* Ba4Nb2O9 (P63/m), La on Ba's site, site 2b at 0 0 0: r2SCAN with HSE06 band edges (1+/0) thermodynamic transition level above the valence band edge 4.27 eV
* ZnInGaO4 (Cmcm, No. 63), N dopant on an O site (N_O), site 8g at 0.24 0.51 0.25: DD-RSH-CAM (1+/0) thermodynamic transition level above the valence band edge 0.20 eV, donor ionization energy (1+/0) 3.88 eV, acceptor ionization energy (0/1-) 2.36 eV, (0/1-) thermodynamic transition level below the conduction band edge 1.71 eV
* Cu2HgSnSe3S (Cm, No. 8), Al dopant on a Sn site (Al_Sn): r2SCAN with HSE06 band edges acceptor ionization energy (0/1-) 0.07 eV, (0/1-) thermodynamic transition level below the conduction band edge 0.34 eV
* BaAg2SnSe4 (I222, No. 23), F dopant on a Se site (F_Se): r2SCAN+rVV10 with HSE06 band edges (1+/0) thermodynamic transition level above the valence band edge 0.03 eV, donor ionization energy (1+/0) 0.84 eV, acceptor ionization energy (0/1-) 0.03 eV, (0/1-) thermodynamic transition level below the conduction band edge 0.83 eV
* pre-perovskite PbTiO3 (I4/m), interstitial Pb: HSE (2+/1+) thermodynamic transition level above the valence band edge 2.33 eV, (2+/1+) thermodynamic transition level below the conduction band edge 1.19 eV, (1+/0) thermodynamic transition level above the valence band edge 2.79 eV, donor ionization energy (1+/0) 0.73 eV
* Mg2ZnP2 (P3m1), Li on Zn's site: r2SCAN with HSE06 band edges acceptor ionization energy (0/1-) 0.01 eV, (0/1-) thermodynamic transition level below the conduction band edge 1.64 eV
* Ag2SiSe3 (P2_1/c, No. 14), Se vacancy defect (Vac_Se), site 4e at 0.04 0.75 0.85: HSE (remark: further charges may be stable) (2+/0) thermodynamic transition level above the valence band edge 0.27 eV, (2+/0) thermodynamic transition level below the conduction band edge 1.42 eV
* LiNbO3-type ZnSnO3 (R3c), Sb on Sn's site: DD-RSH-CAM (1+/0) thermodynamic transition level above the valence band edge 4.36 eV, donor ionization energy (1+/0) 0.01 eV
* baddeleyite-type HfO2, Al dopant on a Hf site next to a S dopant on an O site (Al_Hf–S_O): HSE (remark: a level of Al_Hf–S_O may be missing) (3+/1-) thermodynamic transition level above the valence band edge 2.39 eV, (3+/1-) thermodynamic transition level below the conduction band edge 3.30 eV
* Cs2Ac2ZrSe6 (C2/m), Cs vacancy: DD-RSH-CAM (remark: further charges may be stable) (1+/1-) thermodynamic transition level above the valence band edge 0.91 eV, (1+/1-) thermodynamic transition level below the conduction band edge 2.46 eV
* Bi2Al4O9 (Pbam, No. 55), H at an interstitial site (H_i): DD-RSH-CAM (1+/1-) thermodynamic transition level above the valence band edge 4.38 eV, (1+/1-) thermodynamic transition level below the conduction band edge 0.84 eV
* BaSbO2Cl (Cmcm, No. 63), Ba-on-Sb antisite defect (Ba_Sb): r2SCAN with HSE06 band edges (remark: further charges may be stable) acceptor ionization energy (0/1-) 1.33 eV, (0/1-) thermodynamic transition level below the conduction band edge 2.65 eV